First-principles data

compound & symmetry & system & functional & remark & result & observed \\
\hline
CaMg3Ga2 & C2/m & - & r2SCAN meta-GGA & - & energy above hull 26 meV/atom; cohesive energy 2.43 eV/atom; states at Fermi level 0.35 per eV per atom; unenhanced Sommerfeld coefficient 4.98 mJ/(mol K²); density 3.06 g/cm³ & - \\
Ba3Sc2O5Te & P4/mmm & - & r²SCAN, harmonic & - & ratio of the lowest phonon gap's upper edge to its lower (1 if there is no gap) by r2SCAN 1.15; zero-point energy by r2SCAN 45.6 meV per atom; vibrational entropy at 298 K by r2SCAN 315 J/(mol K) & - \\
La2AgAu3In4 & P-4m2 & - & r2SCAN meta-GGA & - & energy above hull 28 meV/atom; cohesive energy 3.68 eV/atom; states at Fermi level 0.54 per eV per atom; unenhanced Sommerfeld coefficient 12.8 mJ/(mol K²); density 9.86 g/cm³; formation energy with spin-orbit coupling -0.641 eV/atom & - \\
La2PdGa7 & P-4m2 & - & r2SCAN meta-GGA & - & energy above hull 24 meV/atom; cohesive energy 3.86 eV/atom; states at Fermi level 0.36 per eV per atom; unenhanced Sommerfeld coefficient 8.6 mJ/(mol K²); density 7.26 g/cm³ & - \\
amorphous Si23Ag20S57 & - & - & r²SCAN+rVV10 & a learned potential made the glass & vibrational entropy at 300 K 3.75 k_B per atom; zero-point energy 45.9 meV/atom & - \\
RuSeF & P3m1 & on the lattice of RuSF & PBEsol+DMFT & - & electronic heat capacity coefficient γ 16.320 mJ/(mol K²) & - \\
Ca4FeNi2C5 & C2/m & - & PBEsol+DMFT & not the ground state & electronic heat capacity coefficient γ 47.33 mJ/(mol K²) & - \\
La3Mg2In4 & C2/m & - & r2SCAN meta-GGA & - & energy above hull 22 meV/atom; cohesive energy 3.32 eV/atom; states at Fermi level 0.54 per eV per atom; unenhanced Sommerfeld coefficient 11.43 mJ/(mol K²); density 5.93 g/cm³ & - \\
pyrochlore La2Ir2O7 & - & - & r2SCAN meta-GGA & - & energy above hull 22 meV/atom; cohesive energy 6.02 eV/atom; states at Fermi level 0.38 per eV per atom; unenhanced Sommerfeld coefficient 9.9 mJ/(mol K²); density 8.90 g/cm³; formation energy with spin-orbit coupling -2.232 eV/atom & - \\
Sr2MgZn2 & P4/mbm & - & r2SCAN meta-GGA & - & energy above hull 50 meV/atom; cohesive energy 1.79 eV/atom; states at Fermi level 0.87 per eV per atom; unenhanced Sommerfeld coefficient 10.25 mJ/(mol K²); density 3.69 g/cm³ & - \\
CaCu2Al & P6_3/mmc & - & r2SCAN meta-GGA & - & energy above hull 0.0 meV/atom; cohesive energy 3.65 eV/atom; states at Fermi level 0.39 per eV per atom; unenhanced Sommerfeld coefficient 3.64 mJ/(mol K²); density 4.20 g/cm³ & - \\
LaMg2Pt & Cmcm & - & r2SCAN meta-GGA & - & energy above hull 0.0 meV/atom; cohesive energy 4.01 eV/atom; states at Fermi level 0.52 per eV per atom; unenhanced Sommerfeld coefficient 4.88 mJ/(mol K²); density 6.77 g/cm³; formation energy with spin-orbit coupling -0.738 eV/atom & - \\
LaIrAl4 & Cmcm & - & r2SCAN meta-GGA & - & energy above hull 69 meV/atom; cohesive energy 4.97 eV/atom; states at Fermi level 0.33 per eV per atom; unenhanced Sommerfeld coefficient 4.68 mJ/(mol K²); density 6.23 g/cm³; formation energy with spin-orbit coupling -0.724 eV/atom & - \\
Ag2Zn3F8 & C2/m & - & r2SCAN meta-GGA & - & isochoric heat capacity (50 K) 83 J/(mol K); isochoric heat capacity (100 K) 166 J/(mol K); isochoric heat capacity (200 K) 256 J/(mol K); isochoric heat capacity (298 K) 289 J/(mol K); isochoric heat capacity (600 K) 315 J/(mol K); isochoric heat capacity (1000 K) 321 J/(mol K) & - \\
PdAg3Au4 & I4/mmm & - & r2SCAN meta-GGA & - & energy above hull 0.0 meV/atom; cohesive energy 3.40 eV/atom; states at Fermi level 0.28 per eV per atom; unenhanced Sommerfeld coefficient 5.20 mJ/(mol K²); density 14.84 g/cm³; formation energy with spin-orbit coupling -0.102 eV/atom & - \\
Mg2RhIn3 & Pmma & - & r2SCAN meta-GGA & - & energy above hull 0.0 meV/atom; cohesive energy 3.01 eV/atom; states at Fermi level 0.31 per eV per atom; unenhanced Sommerfeld coefficient 4.32 mJ/(mol K²); density 6.52 g/cm³ & - \\
Sr2ZnMnO2S2 & P3m1 & - & r2SCAN meta-GGA & - & vibrational entropy (50 K) 23.2 J/(mol K); vibrational entropy (100 K) 74.4 J/(mol K); vibrational entropy (200 K) 164.8 J/(mol K); vibrational entropy (298 K) 232.0 J/(mol K); vibrational entropy (600 K) 362.4 J/(mol K); vibrational entropy (1000 K) 461.6 J/(mol K) & - \\
double perovskite lanthanum zinc titanate (La2ZnTiO6) & - & - & r2SCAN meta-GGA & - & isochoric heat capacity (50 K) 37 J/(mol K); isochoric heat capacity (100 K) 94 J/(mol K); isochoric heat capacity (200 K) 169 J/(mol K); isochoric heat capacity (298 K) 204 J/(mol K); isochoric heat capacity (600 K) 236 J/(mol K); isochoric heat capacity (1000 K) 244 J/(mol K) & - \\
Ti5CuGa3 & P6_3/mcm & - & r2SCAN meta-GGA & - & energy above hull 43 meV/atom; cohesive energy 4.39 eV/atom; states at Fermi level 0.73 per eV per atom; unenhanced Sommerfeld coefficient 15.48 mJ/(mol K²); density 6.07 g/cm³ & - \\
FeRh2O6 & P-31m & - & r²SCAN+U & - & energy above hull 137 meV/atom; states at Fermi level 0.39 per eV per atom; unenhanced Sommerfeld coefficient 8.19 mJ/(mol K²); density 6.36 g/cm³ & - \\
Sn2O3 & R-3 & - & r²SCAN+rVV10 & - & isochoric heat capacity (50 K) 19.5 J/(mol K); isochoric heat capacity (100 K) 44.5 J/(mol K); isochoric heat capacity (200 K) 79.5 J/(mol K); isochoric heat capacity (298 K) 98.0 J/(mol K); isochoric heat capacity (600 K) 116.5 J/(mol K); isochoric heat capacity (1000 K) 121.5 J/(mol K) & - \\
Zr4AlGe & P4/mcc & - & r2SCAN meta-GGA & - & energy above hull 21 meV/atom; cohesive energy 5.62 eV/atom; states at Fermi level 0.75 per eV per atom; unenhanced Sommerfeld coefficient 10.62 mJ/(mol K²); density 6.27 g/cm³ & - \\
KNiAsO4 & R-3 & - & r²SCAN+U & - & isochoric heat capacity (50 K) 22.4 J/(mol K); isochoric heat capacity (100 K) 61.6 J/(mol K); isochoric heat capacity (200 K) 108.5 J/(mol K); isochoric heat capacity (298 K) 133.0 J/(mol K); isochoric heat capacity (600 K) 161.0 J/(mol K); isochoric heat capacity (1000 K) 169.4 J/(mol K) & - \\
Mg3Pt3Ga2 & P6_3/mcm & - & r2SCAN meta-GGA & - & energy above hull 115 meV/atom; cohesive energy 4.18 eV/atom; states at Fermi level 0.29 per eV per atom; unenhanced Sommerfeld coefficient 5.52 mJ/(mol K²); density 9.97 g/cm³; formation energy with spin-orbit coupling -0.667 eV/atom & - \\
La2OTe2 & Ibam & - & r²SCAN+rVV10 & - & isochoric heat capacity (50 K) 54.0 J/(mol K); isochoric heat capacity (100 K) 88.5 J/(mol K); isochoric heat capacity (200 K) 111.0 J/(mol K); isochoric heat capacity (298 K) 118.0 J/(mol K); isochoric heat capacity (600 K) 123.0 J/(mol K); isochoric heat capacity (1000 K) 124.0 J/(mol K) & - \\
Nb2C (diniobium carbide) & Pbcn & spin-orbit: if heavy & r²SCAN with the coupling to phonons & - & Sommerfeld coefficient γ in r2SCAN, with any correction for spin-orbit coupling 3.53 mJ/(mol K²) & NbC0.5 (alloy, orthorhombic): Sommerfeld coefficient = 0.839 mJ/(mol K²) \\
Mn(OH)Cl & Pnma & - & r²SCAN+U+rVV10 & - & isochoric heat capacity (50 K) 17.6 J/(mol K); isochoric heat capacity (100 K) 38.8 J/(mol K); isochoric heat capacity (200 K) 62.4 J/(mol K); isochoric heat capacity (298 K) 74.0 J/(mol K); isochoric heat capacity (600 K) 86.0 J/(mol K); isochoric heat capacity (1000 K) 90.4 J/(mol K) & - \\
SrPt2GaAl & I-4m2 & - & r2SCAN meta-GGA & - & energy above hull 23 meV/atom; cohesive energy 4.90 eV/atom; states at Fermi level 0.43 per eV per atom; unenhanced Sommerfeld coefficient 5.10 mJ/(mol K²); density 9.58 g/cm³; formation energy with spin-orbit coupling -0.958 eV/atom & - \\
MgNi2In2 & P-3m1 & - & r2SCAN meta-GGA & - & energy above hull 4 meV/atom; cohesive energy 3.38 eV/atom; states at Fermi level 0.42 per eV per atom; unenhanced Sommerfeld coefficient 4.95 mJ/(mol K²); density 7.23 g/cm³ & - \\
CaRhGa4 & Cmcm & - & r2SCAN meta-GGA & - & energy above hull 73 meV/atom; cohesive energy 3.69 eV/atom; states at Fermi level 0.37 per eV per atom; unenhanced Sommerfeld coefficient 5.22 mJ/(mol K²); density 6.46 g/cm³ & - \\
BaCuSF (barium copper sulfur fluoride) & P4/nmm & - & r2SCAN meta-GGA & - & vibrational entropy (50 K) 20.4 J/(mol K); vibrational entropy (100 K) 55.2 J/(mol K); vibrational entropy (200 K) 108.8 J/(mol K); vibrational entropy (298 K) 145.2 J/(mol K); vibrational entropy (600 K) 212.8 J/(mol K); vibrational entropy (1000 K) 263.2 J/(mol K) & - \\
TiNiGe & Pnma & - & r2SCAN meta-GGA & - & energy above hull 48 meV/atom; cohesive energy 5.11 eV/atom; states at Fermi level 0.12 per eV per atom; unenhanced Sommerfeld coefficient 0.84 mJ/(mol K²); density 7.23 g/cm³ & density = 7.11 g/cm³ (NiTiSi type, 293 K, X-ray density, X-ray diffraction) \\